First-principles data

Crystal & Space group & Theory & Result \\
\hline
LuAlH$_6$ & R-3m & PET-OMat-S (machine-learned potential) & cell volume (hexagonal axes) 192.2 Å³; number of atoms in the cell 24 \\
FeNiP & P-62m & SCAN+rVV10 & cell volume 97.83 Å³; number of atoms in the cell 9 \\
FePdMn$_2$N & P4/mmm & PET-OMat-S (machine-learned potential) & cell volume 59.86 Å³; number of formula units Z 1; volume per atom 11.97 Å³ \\
Ca$_3$MoO$_6$ & Cmc2$_1$ & r2SCAN meta-GGA & cell volume (40 atoms) 620.0 Å³ \\
Ag$_2$ZnSiSTe$_3$ & Cm & DFT (PBEsol) & cell volume (16 atoms) 425.1 Å³ \\
Sc$_2$SeTe$_2$ & R3m & rev-vdW-DF2 & cell volume (hexagonal axes) 821.9 Å³; number of atoms in the cell 30; volume per atom 27.40 Å³ \\
Al$_3$GaBP$_5$ & Cm & HSE06 hybrid DFT & cell volume (20 atoms) 368.9 Å³ \\
Rh3CdB & Pm-3m & r2SCAN meta-GGA & cell volume (5 atoms) 69.30 Å³ \\
Ba$_2$YInTe$_5$ & Cmc2$_1$ & DFT-LDA & cell volume 1215 Å³; number of formula units Z 4 \\
Nb$_2$Ir$_3$Pt$_3$ & Fmmm & r2SCAN meta-GGA & cell volume 487.0 Å³; number of formula units Z 4; volume per atom 15.22 Å³ \\
In$_4$AlN$_5$ & R3m & rev-vdW-DF2 & cell volume (hexagonal axes) 450.8 Å³; number of formula units Z 3 \\
PdSO$_4$ & C2/c & r2SCAN meta-GGA & cell volume 340.8 Å³; number of atoms in the cell 24 \\